With HSE06 hybrid DFT, we obtain for HgCuYCaO4 [P2/m, #10] a magnetic moment per formula unit of 0.00 μB.
With DFT (PBE), we obtain for MnTbSi2 [Cmcm, #63] (remark: 4f moments left out) a magnetic moment per formula unit of 1.93 μB.
Calculations on Sr2InPuO6 [P21/c] with r2SCAN meta-GGA yield a magnetic moment per formula unit of 3.0 μB.
With r2SCAN meta-GGA, we obtain for BeNiMn2 [P4/nmm, #129] a magnetic moment per formula unit of 0.43 μB.
Calculations on Tl2PdCl4 [P4/mmm] with DFT (PBE) yield a magnetic moment per formula unit of 0.00 μB.
Calculations on GeS [P21/c] with r2SCAN+D4 yield a magnetic moment per formula unit of 0.00 μB.
Calculations on TaHfGe [I4/mmm, #139] with DFT (PBE) yield a magnetic moment per formula unit of 0.00 μB.
Calculations on HfVO4 [I-4m2] with DFT (PBE) (remark: another spin order may be lower) yield a magnetic moment per formula unit of 1.00 μB.
Calculations on Bi2Ti5As2 [Cmce, #64] with r2SCAN meta-GGA yield a magnetic moment per formula unit of 0.00 μB.
Calculations on Sr3NiNb2O9 [P-3c1] with r2SCAN+U yield a magnetic moment per formula unit of 0.00 μB.
With r2SCAN+U, we obtain for Ni2BaF6 [P-31m, #162] (remark: the magnetic order is undecided) a magnetic moment per formula unit of 4.00 μB.
Calculations on NiAs-type TiAs with r2SCAN+rVV10 yield a magnetic moment per formula unit of 0.00 μB.
With r2SCAN meta-GGA, we obtain for W2InCuO8 [C2/c, #15] a magnetic moment per formula unit of 0.00 μB.
With DFT (PBE), we obtain for RhNb7 [Pm-3, #200] a magnetic moment per formula unit of 0.00 μB.
Calculations on VKSiO4 [P63, #173] with r2SCAN meta-GGA (remark: another spin order may be lower) yield a magnetic moment per formula unit of 2.00 μB.
With r2SCAN meta-GGA, we obtain for Sr3OTe2 [Pnma] a magnetic moment per formula unit of 0.00 μB.
With r2SCAN+rVV10, we obtain for Sc3Te2S2 [C2/m, #12] a magnetic moment per formula unit of 0.00 μB.
Calculations on Ni3Co2W2 [Cmmm, #65] with BEEF-vdW (remark: another spin order may be lower) yield a magnetic moment per formula unit of 4.13 μB.
With r2SCAN meta-GGA, we obtain for CrBaTeO6 [C2, #5] a magnetic moment per formula unit of 0.00 μB.
Calculations on Cr4AgHgSe8 [F-43m] with DFT-LDA (remark: another spin order may be lower) yield a magnetic moment per formula unit of 11.02 μB.
Calculations on PuNa3O4 [Cmmm, #65] with r2SCAN meta-GGA yield a magnetic moment per formula unit of 0.00 μB.
Calculations on brannerite-type ZnV2O6 [C2/m] with r2SCAN+U yield a magnetic moment per formula unit of 0.00 μB.
Calculations on MoBaSe3 [P63/mmc, #194] with DFT-LDA (remark: another spin order may be lower) yield a magnetic moment per formula unit of 1.28 μB.
Calculations on Be2C [Fm-3m] with DFT-LDA yield a magnetic moment per formula unit of 0.00 μB.
Calculations on BiScS3 [R3m] with vdW-DF-cx yield a magnetic moment per formula unit of 0.00 μB.
Calculations on Sc6MgC2O6 [Fm-3m, #225] with r2SCAN meta-GGA yield a magnetic moment per formula unit of 0.00 μB.
With optB86b-vdW, we obtain for Sb2Se3 [P31m, #157] a magnetic moment per formula unit of 0.00 μB.
Calculations on BiOF [I4mm, #107] with DFT (PBE) yield a magnetic moment per formula unit of 0.00 μB.
Calculations on Co4MoTa [P-3m1, #164] with DFT (PBEsol) (remark: doubtful: two programs disagree under PBEsol) yield a magnetic moment per formula unit of 0.57 μB.
With MS2, we obtain for B2 YIr [Pm-3m] a magnetic moment per formula unit of 0.00 μB.
Calculations on Co6Ir [P63/m] with r2SCAN meta-GGA yield a magnetic moment per formula unit of 11.61 μB.
Calculations on HfNiGe2O7 [P1, #1] with r2SCAN meta-GGA yield a magnetic moment per formula unit of 0.00 μB.